Simulation summary

BaC₂CaO₆ in No. 11; r2SCAN; unit-cell volume: 266.8 Å³; number of atoms in the cell: 20
AgCu₅Sb₂Sn₂ in No. 6; PET-OMat-S (machine-learned potential); unit-cell volume: 181.7 Å³; number of atoms in the cell: 10
PbTiCl6 in R3; PET-OMat-S+D3(BJ) (machine-learned potential); unit-cell volume (hexagonal axes, Z = 3): 663.3 Å³
LaS₆Y₃ in No. 11; r2SCAN; unit-cell volume: 482.6 Å³; number of atoms in the cell: 20
SiGe in R-3m; LDA; unit-cell volume (hexagonal axes): 247.2 Å³; number of formula units Z: 6; volume per atom: 20.60 Å³
L12 Rh₃Sc; r2SCAN+D4; unit-cell volume: 58.52 Å³; number of formula units Z: 1
Ge₃Hf₃Ni in No. 12; r2SCAN; unit-cell volume (28 atoms): 471.0 Å³
BaCu₃ in No. 166; r2SCAN; unit-cell volume (hexagonal axes, Z = 3): 256.2 Å³; volume per atom: 21.35 Å³
Ca3In in Fm-3m; LDA; unit-cell volume: 480.0 Å³; number of formula units Z: 4; volume per atom: 30.00 Å³
Au₂In₄Ni in No. 166; r2SCAN+rVV10; unit-cell volume (hexagonal axes, Z = 3): 441.9 Å³; volume per atom: 21.04 Å³
CdMgSe₂Te₂Zn₂ in No. 35; PBE; unit-cell volume: 464.1 Å³; number of formula units Z: 2; volume per atom: 29.01 Å³
MgHg2 in P-3m1; r2SCAN+U+rVV10; unit-cell volume (3 atoms): 65.79 Å³; volume per atom: 21.93 Å³
C₂NV₃ in No. 71; MACE-MPA-0 (machine-learned potential); unit-cell volume: 107.1 Å³; number of atoms in the cell: 12
Al₄CuRh₃ in No. 47; r2SCAN; unit-cell volume (Z = 1): 105.5 Å³
O₆SnSr₂Ti in No. 225; SevenNet-0+D3(BJ) (machine-learned potential); unit-cell volume (Z = 4): 513.2 Å³
GeO₈Si₂Zr in No. 5; PW91; unit-cell volume: 383.9 Å³; number of formula units Z: 2
MoW₃ in No. 10; PBEsol; unit-cell volume (4 atoms): 62.53 Å³
SiTe₂ in No. 227; PBEsol; unit-cell volume: 1232 Å³; number of atoms in the cell: 48